According to HSE, La2Si3 (space group Imm2) has a density of states N(E) averaged over approximately EF ± 0.2 eV of 0.280 states/eV per atom. At the r²SCAN level, Sc2Y2Si2C (space group I4/mmm) shows a shear modulus G of 70.5 GPa, a Young's modulus of 169 GPa, a lateral contraction ratio ν of 0.20, a density of 3.88 g/cm^3, a hydrostatic bulk modulus of 92.9 GPa and a universal anisotropic index of 0.24. According to r²SCAN, NbInNiS3 (space group Cmcm) (remark: metallic, and in good metals electrons carry most of the heat) has a B/G ratio of 1.64, a longitudinal sound velocity of 3.98 km s⁻¹, a shear sound velocity of 2.31 km s⁻¹, a Debye-averaged speed of sound of 2.56 km s⁻¹, a θD of 288 K and a κL,min of 0.68 W/(m·K). According to HSE06 with spin–orbit coupling, holes in MgCaGe (space group P-62m) has a Seebeck coefficient α for a doping density of 1e+18/cm³ at 900 K of -80 μV/K, a Seebeck coefficient α for a doping density of 1e+19/cm³ at 900 K of 164 μV/K, a Seebeck coefficient α for a doping density of 1e+20/cm³ at 900 K of 200 μV/K and a Seebeck coefficient α for a doping density of 1e+21/cm³ at 900 K of 98 μV/K. According to HSE, a neutral iridium-site vacancy (V_{Ir}) in IrTiO4 (space group Pmn21) (pure-element reservoirs, 48-atom supercell) (remark: doubtful: it includes the strain energy of another functional's geometry) has a formation energy of 4.2 eV. According to HSE, Cu2ZnIn2S5 (space group Cm) has a calculated minimum vertical gap between the valence and conduction bands of 1.20 eV. According to r²SCAN, SnAu2Sb (space group P4/mmm) has an interband imaginary permittivity ε″ at 3 eV of 6.1 and an interband imaginary permittivity ε″ at 5 eV of 2.9. According to r2SCAN+rVV10, GeSi2O6 (space group C2/c) has a density of 3.09 g/cm^3, a formation energy ΔEcp relative to the most competing phases of 63 meV atom⁻¹ and a cohesive energy of the solid of 6.03 eV/atom. At the r²SCAN level, a neutral copper-site vacancy (v_{Cu}) in VCuO3 (space group Im-3) (under Cu-rich growth conditions, 2a site at x = 0, y = 0, z = 0) (remark: Another defect let the crystal relax to a form that is 4 meV per atom lower, so the crystal may be unstable, though in a metal so small a gain may come from the sampling of k-points) shows a formation energy before relaxation of -0.39 eV and a ΔM_tot of 1 μ_B. At the r²SCAN level, Al2Te4O11 (space group P21/c) shows a shear modulus G of 41.8 GPa, a Young's modulus of 103 GPa, a lateral contraction ratio ν of 0.23, a density of 5.03 g/cm^3, a hydrostatic bulk modulus of 62.5 GPa and a universal anisotropic index of 0.57. At the r²SCAN level, the Pd2Th3Ge4 (112) surface (space group C2/m) shows a workfunction of 3.6 eV. At the r²SCAN level, Ca4PdPt2Ag (space group R-3m) shows an electronic density of states N(EF) with SO coupling of 0.28 per eV per atom.